1. AuScSi [P-6m2]: r2SCAN+rVV10, for the best-conducting or the mean polarisation photon energy at which the interband ε2 reaches 1 for the best-conducting or the mean polarization 0.53 eV, lowest plasmon energy ħω_p (highest-conductivity or averaged polarization) 14.55 eV